[r²SCAN+rVV10] Fe1 K8 S16 Sb7 (P-1, no. 2): total spin moment = 0.00 μB/formula unit
[r2SCAN meta-GGA] Ca1 Ge3 Pd1 (I4mm, no. 107): total spin moment = 0.00 μB/formula unit
[r2SCAN meta-GGA] F6 Ni1 Rh1 (P-31c, no. 163) (remark: another spin order may be lower): total spin moment = 3.00 μB/formula unit
[r2SCAN meta-GGA] Ca1 Ni1 Si3 (Cmmm, no. 65): total spin moment = 0.00 μB/formula unit
[r2SCAN meta-GGA] Al4 Ca1 Li1 (R-3m, no. 166): total spin moment = 0.00 μB/formula unit
[r2SCAN meta-GGA] Co1 Ni1 Sc1 (Imma, no. 74): total spin moment = 1.08 μB/formula unit
[r2SCAN meta-GGA] Cs1 O4 P1 Sn1 (P-1, no. 2): total spin moment = 0.00 μB/formula unit
[r2SCAN meta-GGA] La4Ir6O19 (I23): total spin moment = 2.00 μB/formula unit
[r²SCAN+rVV10] NaRuCl6 (R-3m): total spin moment = 0.00 μB/formula unit
[r²SCANh] Ca24PtSn3O32 (Pm-3m): total spin moment = 0.00 μB/formula unit
[optPBE-vdW] Fe5 Hf1 (F-43m, no. 216): total spin moment = 10.46 μB/formula unit
[r2SCAN meta-GGA] As1 Se1 Y2 (R-3m, no. 166): total spin moment = 0.00 μB/formula unit
[r²SCAN+rVV10] RbAgInBr6 (C2): total spin moment = 0.00 μB/formula unit
[GGA-PBE] As3 Cs2 (Fmmm, no. 69): total spin moment = 0.00 μB/formula unit
[r²SCANh] Ca8 Ge7 O24 P1 (P-1, no. 2): total spin moment = 0.00 μB/formula unit
[r2SCAN meta-GGA] Hf1 Si2 (Pmmn, no. 59): total spin moment = 0.00 μB/formula unit
[r2SCAN meta-GGA] K1 Te2 Y3 Zn4 (R3m, no. 160): total spin moment = 0.00 μB/formula unit
[r2SCAN meta-GGA] Co1 Mn2 Pd1 (Pmmm, no. 47) (remark: not the ground state): total spin moment = 9.17 μB/formula unit
[r2SCAN meta-GGA] Ga2 La1 O6 Y1 (R3, no. 146): total spin moment = 0.00 μB/formula unit
[GGA-PBEsol] Cr1 Cs1 S2 (R-3m, no. 166) (remark: other calculations of this phase find no net moment): total spin moment = 3.0 μB/formula unit
[r²SCAN+U] Mo1 Na3 O4 (Pmn2_1, no. 31) (remark: the magnetic order is undecided): total spin moment = 1.00 μB/formula unit
[r2SCAN meta-GGA] FeRu3Ga2 (Amm2) (remark: another spin order may be lower): total spin moment = 3.71 μB/formula unit
[GGA-PBE] CsZnSb (P63/mmc): total spin moment = 0.00 μB/formula unit
[r²SCAN+rVV10] H2 Mo1 (Fm-3m, no. 225): total spin moment = 0.00 μB/formula unit
[rev-vdW-DF2] vacancy-ordered double perovskite Cs2PdBr6 (Fm-3m): total spin moment = 0.00 μB/formula unit
[r2SCAN meta-GGA] Ba1 Cu1 F7 Zn1 (P2_1/c, no. 14): total spin moment = 0.00 μB/formula unit
[PBEsol+SOC] Al1 Fe3 Nb2 (P4/mmm, no. 123) (remark: another spin order may be lower): total spin moment = 1.02 μB/formula unit
[r²SCAN+rVV10] Cu9 Li17 Na1 Sn9 (P3m1, no. 156): total spin moment = 0.00 μB/formula unit
[r²SCAN+rVV10] Al1 Cd1 Li1 Mg2 S5 (C2, no. 5): total spin moment = 0.00 μB/formula unit
[r2SCAN meta-GGA] YMg7 (Cmcm): total spin moment = 0.00 μB/formula unit
[r2SCAN meta-GGA] Cr1 Ge1 Ta1 (P4/nmm, no. 129): total spin moment = 0.00 μB/formula unit
[r2SCAN meta-GGA] TiCrMn (Amm2): total spin moment = 0.00 μB/formula unit